Simulation summary

- IrRh in #166: MACE-MPA-0 (machine-learned potential) cell volume V (hexagonal axes) 85.42 Å³, number of atoms in the cell 6
- palladium diselenide in #14: DFT-PBEsol (remark: doubtful: the cell's symmetry or starting geometry may have kept it from a lower structure) cell volume V 124.1 Å³, number of atoms in the cell 6
- high quartz (silica): rigid-ion Morse (force field) cell volume V (Z = 3) 124.6 Å³, volume per atom 13.85 Å³
- ScGaAl2N4 in #25: optB88-vdW cell volume V 95.54 Å³, number of atoms in the cell 8